DFT results

antifluorite dilithium telluride
functional: GGA-PBEsol
lowest optical-branch frequency at the BZ center (negative for an imaginary mode): 259.5 cm^-1
κ_l,avg (300 K): 8.602 W m-1 K-1
directionally averaged lattice thermal conductivity at 300 K without isotope scattering: 9.341 W m-1 K-1

Rh3CeB2 [P6/mmm]
functional: GGA-PBE
ρ: 9.68 g/cm3
signed distance to the hull of all other phases (positive above): 0 meV per atom
cohesive energy E_c: 6.36 eV per atom
DOS at E_F: 0.76 per eV per atom